First-principles data

| formula | symmetry | method | remark | result |
|---|---|---|---|---|
| ThOHI | R-3m | MACE-MPA-0+D3(BJ) (machine-learned potential) | - | volume of the unit cell (hexagonal axes, Z = 6) 494.9 Å³ |
| monoclinic NaAgO2 | C2/c | SevenNet-l3i5 (machine-learned potential) | - | volume of the unit cell 258.2 Å³; number of atoms in the cell 16; volume per atom 16.14 Å³ |
| monoclinic Ti2W3 | C2/m | EAM (force field) | - | volume of the unit cell 167.1 Å³; number of formula units Z 2 |
| SrYCuAs2 | R3m | r²SCAN | - | volume of the unit cell (hexagonal axes, Z = 6) 702.0 Å³ |
| Ba2NbAs3 | Pnma | r2SCAN+rVV10 | - | volume of the unit cell 747.8 Å³; number of atoms in the cell 24; volume per atom 31.16 Å³ |
| monoclinic La2BiO3 | C2/m | MACE-MPA-0 (machine-learned potential) | doubtful | volume of the unit cell (12 atoms) 295.3 Å³ |
| orthorhombic SrZrGa2Pb2 | Amm2 | PBE | - | volume of the unit cell (12 atoms) 328.5 Å³ |
| orthorhombic C2H8N2O3Pt | P212121 | r2SCAN+rVV10 | - | volume of the unit cell 549.8 Å³; number of atoms in the cell 64 |
| cubic HoAg2Ga | F-43m | r²SCAN | - | volume of the unit cell 308.5 Å³; number of atoms in the cell 16 |
| tetragonal Ga4NAs2Bi | I-42m | HSE06 | - | volume of the unit cell 334.7 Å³; number of atoms in the cell 16 |
| vacancy-ordered double perovskite cesium tin(IV) bromide | - | vdW-DF3-opt2 | - | volume of the unit cell (36 atoms) 1244 Å³; volume per atom 34.56 Å³ |
| YBi2Cu2O4 | I4/mmm | r2SCAN+rVV10 | - | volume of the unit cell 292.1 Å³; number of atoms in the cell 18 |